Crystal	Space group	Theory	Result
VF2	P-31m	r2SCAN+rVV10	unit cell volume 106.8 Å³; number of formula units Z 3
CoPd2CuO	P4/mmm	GGA-PBEsol	unit cell volume 62.91 Å³; number of formula units Z 1
SnBi2O5	Pnma	r2SCAN meta-GGA	unit cell volume (32 atoms) 489.3 Å³
B1 AgCl	-	HSE06+D3	unit cell volume 165.5 Å³; number of atoms in the cell 8